Computed values

r²SCAN run on VAlGd₃S₇ (P6₃), temperature: 600 K finished: κ_L along a in a single 100 nm grain = 0.73 W m⁻¹ K⁻¹, lattice contribution to the thermal conductivity along b within one grain of size 100 nm = 0.73 W m⁻¹ K⁻¹, c-axis lattice thermal conductivity of a single 100 nm grain = 1.2 W m⁻¹ K⁻¹
r²SCAN run on Au₄Cs₅Cl (Immm) finished: mean Bader basin volume V_Bader of Cs = 41.0 Å³, mean Bader basin volume V_Bader of Au = 52.4 Å³, mean Bader basin volume V_Bader of Cl = 41.9 Å³
r²SCAN run on Al₂GaGe (R3m) finished: plasma frequency = 6.75 eV, root-mean-square Fermi velocity = 12.0 ×10⁵ m/s, bulk resistivity × electron mean free path = 13.4 ×10⁻¹⁶ Ω m², minimum plasma energy ħω_p = 6.34 eV, highest plasma frequency ω_p in any direction = 6.94 eV, electrical resistivity times electron mean free path (ρ·λ) for transport along the best axis = 12.9 ×10⁻¹⁶ Ω m²
r2SCAN+D3(BJ) run on VSc₃O₄Br₄ (Fmm2), at 6 GPa finished: magnetization M = 0.17 μ_B/atom
PBEsol+DMFT run on NiB (nickel monoboride) (I4₁/amd) finished: largest paramagnetic-state d-shell local moment at long times = 0.057 Bohr magnetons, max. d-shell μ_inst = 1.056 Bohr magnetons, quasiparticle mass enhancement = 1.200
PBEsol run on Cu₂NiFe (I-4m2) finished: orbital magnetic moment of the most magnetic element = 0.071 Bohr magnetons, Voigt–Reuss–Hill shear modulus = 72.36 GPa, VRH-averaged elastic modulus E = 192.5 GPa, c11 = 237.2 GPa, c12 = 165.3 GPa, c13 = 162.2 GPa
r²SCAN run on GaPbTeO₆ (P-31c) finished: lead electric field gradient (V_zz) = -6.71 ×10²¹ V/m², lead electric field gradient (EFG) asymmetry parameter = 0.00, gallium electric field gradient (V_zz) = 2.46 ×10²¹ V/m², gallium electric field gradient (EFG) asymmetry parameter = 0.00, magnitude of the Ga quadrupole coupling constant = 10.2 MHz, highest nuclear quadrupole resonance frequency of gallium = 5.09 MHz
r²SCAN run on AuRhFe₄ (F-43m) finished: d ln M/d ln V = 0.49, incompressibility K = 183 GPa